Crystal & Symmetry & Theory & Result \\
\hline
RuRh4Pt5 & P4/mmm & r²SCAN & bulk resistivity times mean free path along the axis where the product is largest 6.23 ×10⁻¹⁶ Ω m²; transport spin polarization -20 % \\
Zr8C3N2 & C2/m & r²SCAN & Zr 4d projected DOS at the Fermi level (states/eV per Zr atom) 0.51; C 2p projected DOS at the Fermi level (states/eV per C atom) 0.052; N 2p projected DOS at the Fermi level (states/eV per N atom) 0.046 \\